{"compound": "SrLa3Te4", "space_group": "Cmmm", "method": "HSE06", "remark": "doubtful: it includes the strain energy of another functional's geometry", "formation enthalpy [eV atom⁻¹]": -1.82}
{"compound": "CdMgS3Zn", "space_group": "Cc", "method": "LDA", "remark": "doubtful: it includes the strain energy of another functional's geometry", "formation enthalpy [eV atom⁻¹]": -1.01}
{"compound": "WC-type zirconium monotelluride", "method": "rMS-RPBEl", "formation enthalpy [eV atom⁻¹]": -0.98}
{"compound": "Mo5Ta4", "space_group": "Fmmm", "method": "PET-OMat-S (machine-learned potential)", "formation enthalpy [eV atom⁻¹]": -0.13}
{"compound": "CdCu2Gd2", "space_group": "P4/mbm", "method": "r2SCAN", "formation enthalpy [eV atom⁻¹]": -0.26}
{"compound": "CeGeH2Os", "space_group": "Cmcm", "method": "r2SCAN", "formation enthalpy [eV atom⁻¹]": -0.53}
{"compound": "Be4CdTe5", "space_group": "I-4m2", "method": "PBEsol", "formation enthalpy [eV atom⁻¹]": -0.32}
{"compound": "Br12Ce7Ir", "space_group": "R-3", "method": "r2SCAN+U", "formation enthalpy [eV atom⁻¹]": -1.98}
{"compound": "EuGa2Zn", "space_group": "Cmcm", "method": "PBEsol", "formation enthalpy [eV atom⁻¹]": -0.47}
{"compound": "La2Pt3ZnSb4", "space_group": "P-4m2", "method": "PBEsol", "formation enthalpy [eV atom⁻¹]": -0.80}
{"compound": "AuGe3Sr", "space_group": "I4mm", "method": "PBEsol", "formation enthalpy [eV atom⁻¹]": -0.47}
{"compound": "BaPtO3 (barium platinate)", "space_group": "Pm-3m", "method": "r2SCAN", "formation enthalpy [eV atom⁻¹]": -1.52}